Calculated properties

| Formula | Space group | Method | Result |
|---|---|---|---|
| monoclinic AgBi₂ClSe₃ | P2₁/m | r2SCAN+rVV10 | density 7.45 g/cm³; energy above competing phases -4 meV/atom; cohesive energy 3.07 eV/atom |
| Th3TlC | Pm-3m | r2SCAN | density 11.46 g/cm³; energy above competing phases 26 meV/atom; cohesive energy 5.81 eV/atom; states at Fermi level 0.87 per eV per atom |
| NaMgMoF6 | P-31c | r2SCAN+U | density 3.87 g/cm³; energy above competing phases 33 meV/atom |
| LiBa2OsO6 | Fm-3m | r2SCAN | density 7.10 g/cm³; cohesive energy 5.34 eV/atom; states at Fermi level 0.37 per eV per atom |
| KMnSbF6 | C2/m | r2SCAN+rVV10 | density 3.42 g/cm³; energy above competing phases 60 meV/atom; cohesive energy 4.15 eV/atom |
| triclinic B₂DyIO₄ | P-1 | r2SCAN+rVV10 | density 4.88 g/cm³; energy above competing phases 75 meV/atom |
| monoclinic La₂LiO₆Ta | C2/m | r2SCAN | density 7.31 g/cm³; energy above competing phases 18 meV/atom; cohesive energy 6.82 eV/atom |
| hexagonal Ir₃Si₂Y | P6/mmm | r2SCAN | density 12.40 g/cm³; energy above competing phases 68 meV/atom; cohesive energy 6.81 eV/atom; states at Fermi level 0.30 per eV per atom |
| tetragonal Cl₅Cs₂IPd | I4mm | r2SCAN+rVV10 | density 4.09 g/cm³; energy above competing phases 23 meV/atom; cohesive energy 2.98 eV/atom |
| trigonal Au₄RbTe₂ | P-3m1 | r2SCAN+rVV10 | density 9.47 g/cm³; energy above competing phases 145 meV/atom; cohesive energy 3.21 eV/atom; states at Fermi level 0.52 per eV per atom |
| BeB2O4 | I-42d | r2SCAN | density 3.42 g/cm³; cohesive energy 6.52 eV/atom |
| orthorhombic BaGa₂Te₄ | Cccm | r2SCAN+rVV10 | density 5.35 g/cm³; energy above competing phases -47 meV/atom; cohesive energy 3.55 eV/atom |